{"compound": "SrZnPtO₄", "space_group": "P2/m, no. 10", "method": "OFR2", "cell volume [Å³]": 96.28, "number of formula units Z": 1}
{"compound": "Hg₂SiS₄", "space_group": "I4̄2m, no. 121", "method": "MACE-MPA-0 (machine-learned potential)", "unit cell volume [Å³]": 356.1, "number of formula units Z": 2}
{"compound": "ScTiRu", "space_group": "Pmmm, no. 47", "method": "r²SCAN", "cell volume V (Z = 4) [Å³]": 205.4, "volume per atom [Å³]": 17.12}
{"compound": "MgHfN₂", "space_group": "I4₁/amd, no. 141", "method": "rev-vdW-DF2", "cell volume V (Z = 4) [Å³]": 179.2, "volume per atom [Å³]": 11.20}